DFT results

| Crystal | Symmetry | Case | Functional | Remark | Result |
|---|---|---|---|---|---|
| baddeleyite-type TiO$_2$ | - | biaxial ε$_∥$ = -1.5%, (001) plane | HSE | - | lowest optical phonon frequency at Γ (imaginary shown as negative) 135.5 cm⁻¹ |
| tetragonal VLaO$_4$ | No. 141 | - | HSE06+BSE | doubtful | electron–hole binding energy of the lowest direct excitonic state 1.072 eV; energy of the first bright exciton 3.941 eV; refractive index at 589 nm including excitonic effects 2.115 |
| monoclinic NpAcBa$_2$O$_6$ | No. 14 | - | HSE | - | theoretical band gap 3.20 eV |
| tetragonal BeO | No. 136 | Cu interstitial defect | r2SCAN with HSE06 band edges | further charges may be stable | number of unpaired electrons in the +2 charge state 1; number of unpaired electrons in the +1 charge state 0.00; number of unpaired electrons in the -1 charge state 0.00 |
| orthorhombic AlZn$_8$Ag$_4$ | No. 25 | - | r²SCAN | - | optical dielectric constant (real part, 633 nm) -13; imaginary part of the dielectric function at 633 nm 18 |
| monoclinic RhCuCa$_3$O$_6$ | No. 15 | at T = 600 K | r²SCAN | - | lattice thermal conductivity 2.2 W m⁻¹ K⁻¹; isotopically pure κ$_{ph}$ 2.2 W m⁻¹ K⁻¹; lattice thermal conductivity at a grain size of 100 nm 2.0 W m⁻¹ K⁻¹; lattice heat diffusivity 0.67 mm²/s; C$_V$/V 3.24 MJ/(m³ K); heat-capacity-weighted anharmonic linewidth (% of frequency) 5.0 |
| Au(001)/BaF$_2$(111) (fluorite structure) | - | - | r2SCAN+rVV10 | - | interfacial distance 2.59 Å |
| ε1-Cu3Ge | Pmmn | - | r²SCAN | - | DOS within ~0.4 eV of E$_F$ 0.262 states/eV per atom |
| Ga4As3P | P-43m | - | r²SCAN | - | elastic constant C$_{11}$ 123 GPa; elastic constant C$_{12}$ 52.8 GPa; elastic constant C$_{44}$ 63.3 GPa |
| cubic GaRhSb | No. 216 | - | r²SCAN | - | theoretical band gap 0.00 eV |
| P-6m2 MoP(10-11) on C2/m Al2O3(100) | - | - | r2SCAN+rVV10 with HSE06 band edges | this method failed a lab check: a barrier's change between two metals on one substrate | Schottky barrier Φ$_n$ 2.50 eV; Schottky barrier Φ$_p$ 4.14 eV |
| cubic Re$_2$Zr$_4$N | No. 227 | - | r²SCAN | metallic, and in good metals electrons carry most of the heat | bulk-to-shear modulus ratio 2.33; longitudinal speed of sound 5.40 km s⁻¹; v$_t$ 2.82 km s⁻¹; mean sound speed 3.16 km s⁻¹; Debye characteristic temperature 365 K; theoretical minimum κ$_L$ 0.93 W m⁻¹ K⁻¹ |
| CoP2 | P21/c | Si on P's site, site 4e at 0.34 0.63 0.13 | HSE | - | E(0/-1) - E$_{VBM}$ 0.00 eV; E$_{CBM}$ - E(0/-1) 0.77 eV |
| cubic RaNaH$_3$ | No. 221 | - | r2SCAN shifted to the HSE06 gap | - | photon energy hν at the 10 per micron onset of direct absorption 4.18 eV; 589 nm absorption coefficient due to k-conserving transitions 0.00 per μm; ideal solar cell efficiency for a 0.5 μm thick absorber with direct absorption only 0.0 % |
| (0 0 1) orthorhombic AlMnF$_5$ surface | No. 63 | terminated by half a layer of AlF over 2 F, from the bulk band edges | r2SCAN+U | - | surface electron affinity 4.11 eV |
| Sc2IrGa | Fm-3m | - | r²SCAN | - | ε″ (interband, 0.5 eV) 32; ε″ (interband, 0.75 eV) 39; ε″ (interband, 1 eV) 40; ε″ (interband, 1.25 eV) 27; ε″ (interband, 1.5 eV) 16; ε″ (interband, 2 eV) 7.5 |
| monoclinic VSrCsS$_4$ | No. 11 | - | r2SCAN+rVV10 | - | hull distance 0.0 meV/atom; cohesive energy 4.47 eV atom⁻¹; ρ$_{calc}$ 3.34 g/cm^3 |
| orthorhombic terbium platinum silicide TbPt2Si | Pnma | - | r²SCAN | - | R at λ = 450 nm 48 %; R at λ = 550 nm 52 %; R at λ = 633 nm 51 %; R at λ = 650 nm 51 % |
| orthorhombic SnTi$_3$O$_8$ | No. 21 | - | GGA-PBEsol | - | isotropic shear modulus μ (Hill approximation) 49.29 GPa; E$_{Hill}$ 135.7 GPa; highest Γ-point phonon frequency of the simulation cell 795.8 cm⁻¹; ΔE$_{mix}$ vs. I41/amd TiO$_2$ and I41/amd SnO$_2$ 21.82 meV/atom; Poisson's ratio (Voigt–Reuss–Hill average) 0.376; longitudinal sound velocity v$_l$ (polycrystalline) 7.448 km s⁻¹ |
| orthorhombic VMgB$_3$ | No. 63 | - | r²SCAN | - | avg. Im ε$_{inter}$ for λ from 800 to 2500 nm 23 |
| YPd4GaAl2 | R-3m | - | r²SCAN | - | electron occupation of the 4d subshell per yttrium atom 1.8; barycentre of the filled part of the Y 4d band referenced to the Fermi energy -2.15 eV; electron occupation of the 4d subshell per palladium atom 9.3; barycentre of the filled part of the Pd 4d band referenced to the Fermi energy -3.79 eV; electron occupation of the 4s subshell per gallium atom 1.1; barycentre of the filled part of the Ga 4s band referenced to the Fermi energy -7.67 eV |
| monoclinic Y$_4$CTe$_2$S | No. 10 | - | r²SCAN | - | elastic constant C$_{11}$ 146 GPa; elastic constant C$_{12}$ 37.6 GPa; elastic constant C$_{13}$ 51.8 GPa; elastic constant C$_{22}$ 156 GPa; elastic constant C$_{23}$ 52.6 GPa; elastic constant C$_{33}$ 151 GPa |
| tetragonal AlMoW$_2$ | No. 131 | - | r²SCAN | - | R at λ = 450 nm 55 %; R at λ = 550 nm 58 %; R at λ = 633 nm 57 %; R at λ = 650 nm 57 % |
| film of HfTe$_3$(001) (P2$_1$/m) on CdCl$_2$(0001) (R$\bar{3}$m) | - | - | r2SCAN+rVV10 | this method failed a lab check: work of separation | work of separation 0.212 J m⁻² |